Compound, Symmetry, Case, experimental value, Method, Remark, Result
Sn2GeSeTe2, P3m1, "-3% biaxial strain in (0001), no Poisson relaxation", -, HLE17, -, calculated smallest direct gap 0.712 eV
"AlGaN2(110) [Pmc21] [wurtzite (10-10)] on a ZnSiN2(100) [Pna21] substrate, fit 2", -, -, -, r2SCAN+rVV10, -, work of separation 4.56 J/m²; shortest distance across 1.78 Å; interface dipole -0.497 eV
β-calcium tetraborate, -, "boron-site vacancy, crystallographic site 4b, atomic coordinates (0.25, 0.82, 0.02)", -, HSE06 hybrid DFT, -, transition level above valence band (-1/-2) 2.86 eV; transition level below conduction band (-1/-2) 5.73 eV; transition level above valence band (-2/-3) 2.98 eV; transition level below conduction band (-2/-3) 5.61 eV
In2AlN2As, P3m1, -, -, r2SCAN meta-GGA, -, lattice constant a 3.648 Å; lattice constant c 18.24 Å; density 5.682 g/cm³; mean distance to the nearest neighbour 2.118 Å; shortest distance from As to its first shell of neighbours 2.341 Å; longest distance from As to its first shell of neighbours 2.673 Å
CoCu4NiAl6, P2/m, -, -, r2SCAN meta-GGA, -, energy of mixing from Co5NiAl6 and Cu5NiAl6 in the P2/m structure -21.93 meV/atom
As2S2Se, R3m, -, "As2S2Se (amorphous): optical gap = 1.79 eV (298 K, glass; edge at 15% transmission, 0.178 cm thick (absorption about 8 cm-1), optical transmission)", GW (G₀W₀@r2SCAN), -, calculated band gap 0.93 eV
Co4PdAl5, P4/mmm, -, -, r2SCAN meta-GGA, -, plasma frequency 3.78 eV; rms Fermi velocity 4.64 ×10⁵ m/s; resistivity times mean free path 17.5 ×10⁻¹⁶ Ω m²; lowest plasma frequency 3.56 eV; highest plasma frequency 3.89 eV; resistivity times mean free path along best axis 16.4 ×10⁻¹⁶ Ω m²
Ruddlesden–Popper Sr3Ti2O7, I4/mmm, "cobalt on the titanium site, 1-in-4 replacement", -, r2SCAN meta-GGA, -, substitution energy 7.67 eV
CsMn2PdBr8, P-1, -, -, r2SCAN+U+rVV10, -, energy above hull 88 meV/atom; density 4.57 g/cm³
Bi2Cu9Ti12O36, P-3, -, -, r2SCAN+U, -, energy above hull 17 meV/atom; density 5.80 g/cm³; formation energy with spin-orbit coupling -2.351 eV/atom
Ba2UMnO6, Fm-3m, -, -, SOGGA11, -, net moment 0.50 μB per atom
VMoCr2, P4/mmm, -, -, r2SCAN meta-GGA, -, plasma frequency 6.06 eV; rms Fermi velocity 6.66 ×10⁵ m/s; resistivity times mean free path 9.21 ×10⁻¹⁶ Ω m²; lowest plasma frequency 5.98 eV; highest plasma frequency 6.22 eV; resistivity times mean free path along best axis 8.77 ×10⁻¹⁶ Ω m²
K2ThTeO6, Fm-3m, -, -, r2SCAN meta-GGA, -, mean Bader basin volume (K) 17.7 Å³; mean Bader basin volume (Th) 17.6 Å³; mean Bader basin volume (Te) 8.4 Å³; mean Bader basin volume (O) 14.8 Å³
Ba2AlGa3Se8, Pm, -, -, HSE06 hybrid DFT, doubtful: it includes the strain energy of another functional's geometry, energy of mixing from BaGa2Se4 and BaAl2Se4 in the Cccm structure 0.639 meV/atom
MgNi(TeO3)2, C2/c, -, -, r2SCAN+U, -, Curie Weiss temperature -14 K
cesium strontium iodide, Cmcm, -, -, SCAN, -, calculated least direct gap 4.33 eV